Simulation summary

Calculations on CsNdCuTe3 in P21/m with optB86b-vdW yield a volume of the conventional unit cell (12 atoms) of 436.9 Å³.

With r2SCAN meta-GGA, we obtain for Al2HfO5 in P2/m a volume of the conventional unit cell (32 atoms) of 357.4 Å³ and a volume per atom of 11.17 Å³.

Calculations on Ca3Ag8Sn in R3m with r2SCAN meta-GGA yield a volume of the conventional unit cell (hexagonal axes) of 767.5 Å³ and a number of formula units Z of 3.

With r2SCAN+rVV10, we obtain for Sc2Se2S in R-3m a volume of the conventional unit cell (hexagonal axes, Z = 3) of 343.6 Å³ and a volume per atom of 22.91 Å³.

Calculations on ZrScTi2Ni8In4 in I4/mmm with DFT (PBEsol) yield a volume of the conventional unit cell (Z = 2) of 460.2 Å³ and a volume per atom of 14.38 Å³.

Calculations on InPS2 in R-3m with OFR2 yield a volume of the conventional unit cell (hexagonal axes) of 268.4 Å³ and a number of formula units Z of 3.

Calculations on K2CuSb in Cmcm with r2SCAN+rVV10 yield a volume of the conventional unit cell of 506.7 Å³, a number of formula units Z of 4 and a volume per atom of 31.67 Å³.

With r2SCAN meta-GGA, we obtain for Cu2InO4 in I41/a a volume of the conventional unit cell of 288.7 Å³ and a number of atoms in the cell of 28.

With DFT (PBE), we obtain for LuAuSe2 in Pnnm a volume of the conventional unit cell (Z = 2) of 200.2 Å³ and a volume per atom of 25.02 Å³.

Calculations on Mg2SnGeO6 in C2/m with DFT (PBEsol) yield a volume of the conventional unit cell of 201.1 Å³, a number of formula units Z of 2 and a volume per atom of 10.05 Å³.

Calculations on NaCrH4 in P21/c with r2SCAN meta-GGA yield a volume of the conventional unit cell of 115.0 Å³, a number of atoms in the cell of 12 and a volume per atom of 9.580 Å³.

With RPBE, we obtain for delta-AlO(OH) in Pmn21 a volume of the conventional unit cell (8 atoms) of 60.32 Å³.